First-principles data

C2H7N3O2 (P-1, No. 2), under an applied pressure of 2 GPa
functional: HISS
computed smallest direct gap: 5.579 eV
hole mass (harmonic mean over directions): 2.700 m_e

potassium hexaiodotellurate (Fm-3m, No. 225)
functional: PBEsol
computed smallest direct gap: 1.461 eV

AlSbSe (Cm, No. 8), keeping the InSbSe lattice
functional: HSE06
computed smallest direct gap: 1.971 eV

SrAlGaSe4 (Ama2, No. 40), keeping the BaAlGaSe4 lattice
functional: HSE06
computed smallest direct gap: 3.497 eV

AlB2N3 (Cmc21, No. 36)
functional: AK13
computed smallest direct gap: 5.607 eV

BiAs3Se6 (P21/m, No. 11), under biaxial strain of -0.75% in the (001) plane
functional: evGW0@r2SCAN
computed smallest direct gap: 1.229 eV

YScAl2O6 (R-3, No. 148)
functional: HSE06
computed smallest direct gap: 6.718 eV

SrMoSe4 (I41/amd, No. 141)
functional: B3PW91
computed smallest direct gap: 1.741 eV

CuZnAs (F-43m, No. 216), (110) surface, 4.1 Å thick
functional: r²SCAN
computed smallest direct gap: 0.464 eV

Ba2SrCl6 (P-62m), +3% shear strain between [1-100] and [0001]
functional: AM05
computed smallest direct gap: 4.344 eV

AcAgOSe (P4/nmm, No. 129), under biaxial strain of +1.5% in the (110) plane
functional: HISS
computed smallest direct gap: 2.340 eV

Ga6AsSb5 (Pmm2)
functional: HSE06
computed smallest direct gap: 0.693 eV